Computed values

| Formula | Theory | Remark | Valence band step from the top layer to the bottom layer [eV] |
|---|---|---|---|
| hafnium nitride chloride/tungsten ditelluride heterobilayer | r2SCAN+rVV10 with HSE06 band edges | this method failed a lab check: barrier for holes | 2.81 |
| WSeTe/Mo$_{0.5}$W$_{0.5}$Se$_2$ heterobilayer | r2SCAN+rVV10 with HSE06 band edges | this method failed a lab check: barrier for holes | -0.718 |